Computed values

When orthorhombic Cu3InS4Sr (Ama2, orthorhombic) is calculated with SevenNet-l3i5 (machine-learned potential), the unit cell volume is 741.5 Å³, the number of formula units Z is 4 and the volume per atom is 20.60 Å³.
When CaAs (F-43m) is calculated with DFT-PBEsol, the conventional cell volume (8 atoms) is 292.6 Å³.
We ran PET-MAD-S 1.6 (machine-learned potential) on LiLaS2 (R3m) and found that its cell volume V (hexagonal axes) is 298.1 Å³ and its number of atoms in the cell is 12.
We ran DFT (r2SCAN) on Na2GeS3 (Cmc21) and found that its unit cell volume (24 atoms) is 596.2 Å³.
We ran MACE-MPA-0 (machine-learned potential) on orthorhombic SiTa (Cmcm, orthorhombic) and found that its volume of the unit cell is 119.1 Å³, its number of atoms in the cell is 8 and its volume per atom is 14.89 Å³.
When orthorhombic Li2MnO4V (Imma, orthorhombic) is calculated with r2SCAN+U, the unit cell volume (32 atoms) is 298.9 Å³.
We ran DFT-PBEsol on triclinic C3GePb2SiSn (P1, triclinic) and found that its cell volume V (8 atoms) is 143.1 Å³.
We ran EAM (force field) on orthorhombic Fe3Ni2Pd3 (Cmmm, orthorhombic) and found that its conventional cell volume is 205.5 Å³ and its number of formula units Z is 2.
When ZrFe4Pd (F-43m) is calculated with EAM (force field), the unit cell volume is 316.4 Å³ and the number of formula units Z is 4.
When 3R-Se2Ta (R3m, rhombohedral) is calculated with rev-vdW-DF2, the volume of the unit cell (hexagonal axes) is 198.0 Å³, the number of atoms in the cell is 9 and the volume per atom is 22.00 Å³.
When CuAu-ordered GaInSb2 is calculated with DFT (r2SCAN), the unit cell volume is 126.8 Å³ and the number of formula units Z is 1.
We ran MACE-MPA-0 (machine-learned potential) on orthorhombic FeHfMnP2 (F222, orthorhombic) and found that its conventional cell volume is 252.9 Å³ and its number of formula units Z is 4.
We ran DFT (r2SCAN) on orthorhombic SSi2Zr3 (Pmmn, orthorhombic) and found that its unit cell volume is 425.8 Å³ and its number of formula units Z is 4.
We ran DFT (r2SCAN) on ferroelectric LiO3Ta (R3c, rhombohedral) and found that its cell volume (hexagonal axes, 30 atoms) is 315.3 Å³.
We ran DFT (r2SCAN) on hexagonal Hf9OsRe3Y (P63/mmc, hexagonal) and found that its unit cell volume (Z = 2) is 572.0 Å³.
We ran DFT-PBEsol on brizziite (NaO3Sb) and found that its conventional cell volume (hexagonal axes) is 394.9 Å³ and its number of formula units Z is 6.